crystal & symmetry & case & functional & rise of the phonon-limited resistivity with temperature at 300 K in r2SCAN, with any correction for spin-orbit coupling [% per K] \\
\hline
HfTi2N & C2/m, #12 & spin-orbit: if heavy & Ziman's formula (on r²SCAN's electron-phonon coupling, with PBEsol's spin-orbit correction) & 0.397 \\